DFT results

Formula	Space group	Theory	Remark	Result
BaCdAg2Zn	F222, orthorhombic	PBEsol	doubtful: it relaxed to a cell whose proportions differ from the given one's by over 8%	volume of the conventional unit cell 481.6 Å³; number of formula units Z 4; volume per atom 24.08 Å³
Y3Bi2S	P-3m1, trigonal	r²SCAN	-	volume of the conventional unit cell 167.1 Å³; number of atoms in the cell 6
Y4Mn7Ge6	Im-3m, cubic	r²SCAN	-	volume of the conventional unit cell 620.5 Å³; number of atoms in the cell 34
EuIn11Ge6Te35I	P1	r²SCAN+rVV10	-	volume of the conventional unit cell 2081 Å³; number of atoms in the cell 54
Na5AuCl4	C2/m, monoclinic	PBEsol	-	volume of the conventional unit cell (Z = 2) 456.6 Å³
SrZr3O6	P4/mmm, tetragonal	r²SCAN+rVV10	-	volume of the conventional unit cell 138.1 Å³; number of atoms in the cell 10
ordered HgS0.6Se0.4	R3m, rhombohedral	PET-MAD-S 1.6 (machine-learned potential)	-	volume of the conventional unit cell (hexagonal axes, 30 atoms) 827.0 Å³
Sr2RhGa	R3m, rhombohedral	PBEsol	-	volume of the conventional unit cell (hexagonal axes, Z = 3) 380.8 Å³
ordered PbSe0.5Te0.5	C2/m, monoclinic	PBEsol	-	volume of the conventional unit cell (24 atoms) 741.2 Å³; volume per atom 30.88 Å³
1T-tantalum diselenide	-	HSE06+D3(BJ)	-	volume of the conventional unit cell (3 atoms) 60.58 Å³
aluminum telluride (Al2Te3)	I4_1md, tetragonal	PBEsol	-	volume of the conventional unit cell 692.5 Å³; number of formula units Z 4; volume per atom 34.62 Å³
Mn4CuC2As	P-6m2, hexagonal	HISS	doubtful	volume of the conventional unit cell (8 atoms) 106.6 Å³
ZrTc2	I4/mmm, tetragonal	r²SCAN	-	volume of the conventional unit cell (Z = 2) 99.36 Å³; volume per atom 16.56 Å³
TaMoRuPt	Ama2	r²SCAN+SOC	-	volume of the conventional unit cell (16 atoms) 249.4 Å³
Zr2RuSi2	Immm, orthorhombic	PBEsol	-	volume of the conventional unit cell (Z = 2) 164.1 Å³
Ba2F2ClI	P4mm, tetragonal	r²SCAN	-	volume of the conventional unit cell 164.1 Å³; number of formula units Z 1; volume per atom 27.35 Å³
manganese disulfide (MnS2)	Fd-3m, cubic	r²SCAN+rVV10	-	volume of the conventional unit cell (Z = 16) 871.2 Å³
B2 MgLu	Pm-3m, cubic	r²SCAN	-	volume of the conventional unit cell (2 atoms) 51.21 Å³; volume per atom 25.61 Å³
InBiO4	Cmcm, orthorhombic	WC	-	volume of the conventional unit cell 370.0 Å³; number of formula units Z 4
TiTaMo4	Cmmm	PET-OMat-S (machine-learned potential)	-	volume of the conventional unit cell (Z = 2) 193.9 Å³
W5Se8	C2/m	r²SCAN	-	volume of the conventional unit cell (26 atoms) 515.0 Å³
BaFeO2H	P4/mmm, tetragonal	PBEsol	-	volume of the conventional unit cell (5 atoms) 57.58 Å³
niobium arsenide (NbAs)	Fm-3m, cubic	WC	-	volume of the conventional unit cell (Z = 4) 142.3 Å³; volume per atom 17.78 Å³
TaNbO5	C2/m	r²SCAN	-	volume of the conventional unit cell (28 atoms) 387.6 Å³